{"formula": "cubic Na₂Te", "sg": "Fm3̄m, cubic", "xc": "r2SCAN+rVV10", "nearest-neighbour bond length d(Na–Te) [Å]": 3.13}
{"formula": "monoclinic Ti₂NaBrCl₈", "sg": "C2/c, monoclinic", "xc": "r2SCAN+U+rVV10", "bulk modulus K [GPa]": 17}
{"formula": "tetragonal Ta₇AgBa₈O₁₆N₈", "sg": "P4mm, tetragonal", "xc": "r2SCAN", "formation energy [eV/atom]": -2.33}
{"formula": "KNa2SbF6", "sg": "R3", "case": "121Sb Mössbauer spectrum", "xc": "r2SCAN", "Sb IS vs. InSb [mm/s]": -7.49, "quadrupolar coupling constant at the Sb nucleus [mm/s]": 10.28, "electric field gradient (EFG) Vzz at antimony nuclei [×10²¹ V/m²]": -23.4, "η of the EFG at Sb": 0.00}
{"formula": "rhombohedral Ni₂ZnSbO₆", "sg": "R3, rhombohedral", "xc": "r2SCAN+U", "nearest-neighbour bond length d(Ni–O) [Å]": 1.97, "nearest-neighbour bond length d(Sb–O) [Å]": 1.97, "nearest-neighbour bond length d(Zn–O) [Å]": 2.00}
{"formula": "orthorhombic GaFe₅", "sg": "Cmmm, orthorhombic", "xc": "LDA", "near-Fermi-level density of states (DOS, window half-width ≈ 0.2 eV) [states/eV per atom]": 0.951, "spin polarization near the Fermi level [%]": -16.67, "highest spin moment of any atom [Bohr magnetons]": 2.310}
{"formula": "monoclinic Cs₂Mg(SeO₄)₂·6H₂O", "sg": "P2₁/c, monoclinic", "xc": "r2SCAN", "average Bader volume per Cs atom [Å3]": 37.1, "average Bader volume per Mg atom [Å3]": 4.7, "average Bader volume per H atom [Å3]": 1.8, "average Bader volume per Se atom [Å3]": 8.7, "average Bader volume per O atom [Å3]": 18.6}
{"formula": "interface between Sn (100) and diamond-structured C (001)", "xc": "r2SCAN+rVV10", "remark": "this method failed its lab check", "separation work [J/m²]": 2.00, "Wad (capped at 2γ_metal) [J/m²]": 1.19, "Young contact angle θY [degrees]": 0, "observed": "Sn on C (diamond): work of adhesion 0.185 J/m² (1423 K, liquid metal, wetting angle)"}